Calculated properties

r²SCAN predicts that NbRuTa (P3m1, #156) has an orbital-resolved DOS at E<sub>F</sub> for Ta 5d (eV⁻¹ per Ta atom) of 0.25, an orbital-resolved DOS at E<sub>F</sub> for Nb 4d (eV⁻¹ per Nb atom) of 0.40 and an orbital-resolved DOS at E<sub>F</sub> for Ru 4d (eV⁻¹ per Ru atom) of 0.24. r²SCAN predicts that Co<sub>3</sub>Ga<sub>8</sub>Y<sub>3</sub> (Immm, #71) has an orbital-resolved DOS at E<sub>F</sub> for Y 4d (eV⁻¹ per Y atom) of 0.35, an orbital-resolved DOS at E<sub>F</sub> for Co 3d (eV⁻¹ per Co atom) of 0.61, an orbital-resolved DOS at E<sub>F</sub> for Ga 4s (eV⁻¹ per Ga atom) of 0.017 and an orbital-resolved DOS at E<sub>F</sub> for Ga 4p (eV⁻¹ per Ga atom) of 0.14. r²SCAN gives TiCrCu4Al2 (P4/mmm) an orbital-resolved DOS at E<sub>F</sub> for Ti 3d (eV⁻¹ per Ti atom) of 0.77, an orbital-resolved DOS at E<sub>F</sub> for Cr 3d (eV⁻¹ per Cr atom) of 0.61, an orbital-resolved DOS at E<sub>F</sub> for Cu 3d (eV⁻¹ per Cu atom) of 0.090 and an orbital-resolved DOS at E<sub>F</sub> for Al 3p (eV⁻¹ per Al atom) of 0.29. r²SCAN predicts that Hf3TaNi12 (P4/mmm) has an orbital-resolved DOS at E<sub>F</sub> for Hf 5d (eV⁻¹ per Hf atom) of 0.37, an orbital-resolved DOS at E<sub>F</sub> for Ta 5d (eV⁻¹ per Ta atom) of 2.46 and an orbital-resolved DOS at E<sub>F</sub> for Ni 3d (eV⁻¹ per Ni atom) of 0.42. r²SCAN gives ordered Ba<sub>0.5</sub>Ca<sub>0.5</sub>Pd<sub>5</sub> (Pmmm, #47) an orbital-resolved DOS at E<sub>F</sub> for Ba 5d (eV⁻¹ per Ba atom) of 0.20, an orbital-resolved DOS at E<sub>F</sub> for Ca 3d (eV⁻¹ per Ca atom) of 0.14 and an orbital-resolved DOS at E<sub>F</sub> for Pd 4d (eV⁻¹ per Pd atom) of 0.92. r²SCAN gives AuCu<sub>2</sub>Se<sub>4</sub>Sn (I-42m, #121) an orbital-resolved DOS at E<sub>F</sub> for Cu 3d (eV⁻¹ per Cu atom) of 0.53, an orbital-resolved DOS at E<sub>F</sub> for Au 5d (eV⁻¹ per Au atom) of 0.46, an orbital-resolved DOS at E<sub>F</sub> for Sn 5s (eV⁻¹ per Sn atom) of 0.014, an orbital-resolved DOS at E<sub>F</sub> for Sn 5p (eV⁻¹ per Sn atom) of 0.067 and an orbital-resolved DOS at E<sub>F</sub> for Se 4p (eV⁻¹ per Se atom) of 0.57. r²SCAN predicts that Cd<sub>9</sub>K<sub>14</sub>Tl<sub>21</sub> (P-62m, #189) has an orbital-resolved DOS at E<sub>F</sub> for Cd 4d (eV⁻¹ per Cd atom) of 0.006, an orbital-resolved DOS at E<sub>F</sub> for Tl 6s (eV⁻¹ per Tl atom) of 0.011 and an orbital-resolved DOS at E<sub>F</sub> for Tl 6p (eV⁻¹ per Tl atom) of 0.26. r²SCAN gives H<sub>2</sub>SnTi<sub>3</sub> (Ama2, #40) an orbital-resolved DOS at E<sub>F</sub> for Ti 3d (eV⁻¹ per Ti atom) of 1.04, an orbital-resolved DOS at E<sub>F</sub> for Sn 5s (eV⁻¹ per Sn atom) of 0.004, an orbital-resolved DOS at E<sub>F</sub> for Sn 5p (eV⁻¹ per Sn atom) of 0.086 and an orbital-resolved DOS at E<sub>F</sub> for H 1s (eV⁻¹ per H atom) of 0.007. r²SCAN predicts that Al<sub>2</sub>CaMg<sub>3</sub> (C2/m, #12) has an orbital-resolved DOS at E<sub>F</sub> for Ca 3d (eV⁻¹ per Ca atom) of 0.48 and an orbital-resolved DOS at E<sub>F</sub> for Al 3p (eV⁻¹ per Al atom) of 0.56. r²SCAN gives La<sub>10</sub>S<sub>27</sub>Y<sub>9</sub> (C2/m, #12) an orbital-resolved DOS at E<sub>F</sub> for La 5d (eV⁻¹ per La atom) of 0.23, an orbital-resolved DOS at E<sub>F</sub> for La 4f (eV⁻¹ per La atom) of 0.054, an orbital-resolved DOS at E<sub>F</sub> for Y 4d (eV⁻¹ per Y atom) of 0.14 and an orbital-resolved DOS at E<sub>F</sub> for S 3p (eV⁻¹ per S atom) of 0.013. r²SCAN gives RuRh2Pt (R-3m) an orbital-resolved DOS at E<sub>F</sub> for Ru 4d (eV⁻¹ per Ru atom) of 0.96, an orbital-resolved DOS at E<sub>F</sub> for Rh 4d (eV⁻¹ per Rh atom) of 0.91 and an orbital-resolved DOS at E<sub>F</sub> for Pt 5d (eV⁻¹ per Pt atom) of 0.69. r²SCAN gives Al<sub>5</sub>Ba<sub>2</sub>InSr<sub>3</sub> (P-6m2, #187) an orbital-resolved DOS at E<sub>F</sub> for Ba 5d (eV⁻¹ per Ba atom) of 0.57, an orbital-resolved DOS at E<sub>F</sub> for Sr 4d (eV⁻¹ per Sr atom) of 0.53, an orbital-resolved DOS at E<sub>F</sub> for In 5s (eV⁻¹ per In atom) of 0.011, an orbital-resolved DOS at E<sub>F</sub> for In 5p (eV⁻¹ per In atom) of 2.12 and an orbital-resolved DOS at E<sub>F</sub> for Al 3p (eV⁻¹ per Al atom) of 0.38. r²SCAN gives Al<sub>2</sub>MnSc<sub>8</sub> (Immm, #71) an orbital-resolved DOS at E<sub>F</sub> for Sc 3d (eV⁻¹ per Sc atom) of 0.84, an orbital-resolved DOS at E<sub>F</sub> for Mn 3d (eV⁻¹ per Mn atom) of 0.43 and an orbital-resolved DOS at E<sub>F</sub> for Al 3p (eV⁻¹ per Al atom) of 0.19. r²SCAN predicts that PdZn<sub>2</sub>Zr<sub>3</sub> (P4/mmm, #123) has an orbital-resolved DOS at E<sub>F</sub> for Zr 4d (eV⁻¹ per Zr atom) of 0.93, an orbital-resolved DOS at E<sub>F</sub> for Pd 4d (eV⁻¹ per Pd atom) of 0.35 and an orbital-resolved DOS at E<sub>F</sub> for Zn 3d (eV⁻¹ per Zn atom) of 0.010. r²SCAN predicts that MgCu2Zn2 (R-3m) has an orbital-resolved DOS at E<sub>F</sub> for Cu 3d (eV⁻¹ per Cu atom) of 0.051 and an orbital-resolved DOS at E<sub>F</sub> for Zn 3d (eV⁻¹ per Zn atom) of 0.004. r2SCAN+rVV10 gives Sb<sub>4</sub>Sc<sub>5</sub>Te (I4/m, #87) an orbital-resolved DOS at E<sub>F</sub> for Sc 3d (eV⁻¹ per Sc atom) of 0.42, an orbital-resolved DOS at E<sub>F</sub> for Sb 5s (eV⁻¹ per Sb atom) of 0.002, an orbital-resolved DOS at E<sub>F</sub> for Sb 5p (eV⁻¹ per Sb atom) of 0.064, an orbital-resolved DOS at E<sub>F</sub> for Te 5s (eV⁻¹ per Te atom) of 0.002 and an orbital-resolved DOS at E<sub>F</sub> for Te 5p (eV⁻¹ per Te atom) of 0.044. r²SCAN gives InSn<sub>4</sub>Sr<sub>2</sub> (P2<sub>1</sub>/m, #11) an orbital-resolved DOS at E<sub>F</sub> for Sr 4d (eV⁻¹ per Sr atom) of 0.29, an orbital-resolved DOS at E<sub>F</sub> for In 5s (eV⁻¹ per In atom) of 0.10, an orbital-resolved DOS at E<sub>F</sub> for In 5p (eV⁻¹ per In atom) of 0.33, an orbital-resolved DOS at E<sub>F</sub> for Sn 5s (eV⁻¹ per Sn atom) of 0.061 and an orbital-resolved DOS at E<sub>F</sub> for Sn 5p (eV⁻¹ per Sn atom) of 0.33. r²SCAN gives MgZr2Zn (Cm) an orbital-resolved DOS at E<sub>F</sub> for Zr 4d (eV⁻¹ per Zr atom) of 1.15 and an orbital-resolved DOS at E<sub>F</sub> for Zn 3d (eV⁻¹ per Zn atom) of 0.012. r²SCAN gives Ag6MnGeS8 (F-43m) an orbital-resolved DOS at E<sub>F</sub> for Ag 4d (eV⁻¹ per Ag atom) of 0.27, an orbital-resolved DOS at E<sub>F</sub> for Mn 3d (eV⁻¹ per Mn atom) of 0.90, an orbital-resolved DOS at E<sub>F</sub> for Ge 4s (eV⁻¹ per Ge atom) of 0.003, an orbital-resolved DOS at E<sub>F</sub> for Ge 4p (eV⁻¹ per Ge atom) of 0.019 and an orbital-resolved DOS at E<sub>F</sub> for S 3p (eV⁻¹ per S atom) of 0.59. r²SCAN predicts that Mg<sub>5</sub>N<sub>8</sub>Nb<sub>3</sub> (R-3m, #166) has an orbital-resolved DOS at E<sub>F</sub> for Nb 4d (eV⁻¹ per Nb atom) of 0.60 and an orbital-resolved DOS at E<sub>F</sub> for N 2p (eV⁻¹ per N atom) of 0.097. r2SCAN+U gives Ga<sub>2</sub>I<sub>8</sub>NaU (P2/m, #10) an orbital-resolved DOS at E<sub>F</sub> for Ga 4s (eV⁻¹ per Ga atom) of 0.92, an orbital-resolved DOS at E<sub>F</sub> for Ga 4p (eV⁻¹ per Ga atom) of 0.062, an orbital-resolved DOS at E<sub>F</sub> for U 6d (eV⁻¹ per U atom) of 0.14, an orbital-resolved DOS at E<sub>F</sub> for U 5f (eV⁻¹ per U atom) of 0.64 and an orbital-resolved DOS at E<sub>F</sub> for I 5p (eV⁻¹ per I atom) of 0.39. r²SCAN predicts that Fe<sub>3</sub>Ge<sub>2</sub>Mn<sub>3</sub> (P-6m2, #187) has an orbital-resolved DOS at E<sub>F</sub> for Mn 3d (eV⁻¹ per Mn atom) of 0.65, an orbital-resolved DOS at E<sub>F</sub> for Fe 3d (eV⁻¹ per Fe atom) of 0.57, an orbital-resolved DOS at E<sub>F</sub> for Ge 4s (eV⁻¹ per Ge atom) of 0.022 and an orbital-resolved DOS at E<sub>F</sub> for Ge 4p (eV⁻¹ per Ge atom) of 0.22. r²SCAN predicts that Ga<sub>2</sub>Ni<sub>7</sub>Sc<sub>3</sub> (R-3m, #166) has an orbital-resolved DOS at E<sub>F</sub> for Sc 3d (eV⁻¹ per Sc atom) of 0.58, an orbital-resolved DOS at E<sub>F</sub> for Ni 3d (eV⁻¹ per Ni atom) of 0.63, an orbital-resolved DOS at E<sub>F</sub> for Ga 4s (eV⁻¹ per Ga atom) of 0.038 and an orbital-resolved DOS at E<sub>F</sub> for Ga 4p (eV⁻¹ per Ga atom) of 0.33. r²SCAN predicts that AuHf<sub>2</sub>Si<sub>2</sub> (P4/mbm, #127) has an orbital-resolved DOS at E<sub>F</sub> for Hf 5d (eV⁻¹ per Hf atom) of 0.71, an orbital-resolved DOS at E<sub>F</sub> for Au 5d (eV⁻¹ per Au atom) of 0.12 and an orbital-resolved DOS at E<sub>F</sub> for Si 3p (eV⁻¹ per Si atom) of 0.11. r²SCAN predicts that EuO<sub>7</sub>RaTa<sub>2</sub> (Immm, #71) has an orbital-resolved DOS at E<sub>F</sub> for Ra 6d (eV⁻¹ per Ra atom) of 0.001, an orbital-resolved DOS at E<sub>F</sub> for Eu 5d (eV⁻¹ per Eu atom) of 0.009, an orbital-resolved DOS at E<sub>F</sub> for Eu 4f (eV⁻¹ per Eu atom) of 2.77, an orbital-resolved DOS at E<sub>F</sub> for Ta 5d (eV⁻¹ per Ta atom) of 0.075 and an orbital-resolved DOS at E<sub>F</sub> for O 2p (eV⁻¹ per O atom) of 0.010. r²SCAN gives CaSn<sub>3</sub>Sr (Cmcm, #63) an orbital-resolved DOS at E<sub>F</sub> for Sr 4d (eV⁻¹ per Sr atom) of 0.23, an orbital-resolved DOS at E<sub>F</sub> for Ca 3d (eV⁻¹ per Ca atom) of 0.21, an orbital-resolved DOS at E<sub>F</sub> for Sn 5s (eV⁻¹ per Sn atom) of 0.040 and an orbital-resolved DOS at E<sub>F</sub> for Sn 5p (eV⁻¹ per Sn atom) of 0.26. r²SCAN gives HfNb<sub>8</sub> (C2/m, #12) an orbital-resolved DOS at E<sub>F</sub> for Hf 5d (eV⁻¹ per Hf atom) of 1.16 and an orbital-resolved DOS at E<sub>F</sub> for Nb 4d (eV⁻¹ per Nb atom) of 1.16. r²SCAN gives Ti4TaIn (C2/m) an orbital-resolved DOS at E<sub>F</sub> for Ti 3d (eV⁻¹ per Ti atom) of 1.01, an orbital-resolved DOS at E<sub>F</sub> for Ta 5d (eV⁻¹ per Ta atom) of 0.87, an orbital-resolved DOS at E<sub>F</sub> for In 5s (eV⁻¹ per In atom) of 0.032 and an orbital-resolved DOS at E<sub>F</sub> for In 5p (eV⁻¹ per In atom) of 0.41. r²SCAN predicts that NbPtRhRu (Pmmm, #47) has an orbital-resolved DOS at E<sub>F</sub> for Nb 4d (eV⁻¹ per Nb atom) of 0.22, an orbital-resolved DOS at E<sub>F</sub> for Ru 4d (eV⁻¹ per Ru atom) of 0.67, an orbital-resolved DOS at E<sub>F</sub> for Rh 4d (eV⁻¹ per Rh atom) of 0.49 and an orbital-resolved DOS at E<sub>F</sub> for Pt 5d (eV⁻¹ per Pt atom) of 0.27. r²SCAN gives full-Heusler Ga<sub>2</sub>IrLi an orbital-resolved DOS at E<sub>F</sub> for Ir 5d (eV⁻¹ per Ir atom) of 0.51, an orbital-resolved DOS at E<sub>F</sub> for Ga 4s (eV⁻¹ per Ga atom) of 0.054 and an orbital-resolved DOS at E<sub>F</sub> for Ga 4p (eV⁻¹ per Ga atom) of 0.35. r²SCAN predicts that Mg<sub>2</sub>N<sub>6</sub>Nb<sub>3</sub>Sc (C2/m, #12) has an orbital-resolved DOS at E<sub>F</sub> for Sc 3d (eV⁻¹ per Sc atom) of 0.25, an orbital-resolved DOS at E<sub>F</sub> for Nb 4d (eV⁻¹ per Nb atom) of 0.96 and an orbital-resolved DOS at E<sub>F</sub> for N 2p (eV⁻¹ per N atom) of 0.17. r²SCAN gives Al<sub>2</sub>CrZn (P4/mmm, #123) an orbital-resolved DOS at E<sub>F</sub> for Cr 3d (eV⁻¹ per Cr atom) of 0.63, an orbital-resolved DOS at E<sub>F</sub> for Zn 3d (eV⁻¹ per Zn atom) of 0.014 and an orbital-resolved DOS at E<sub>F</sub> for Al 3p (eV⁻¹ per Al atom) of 0.23.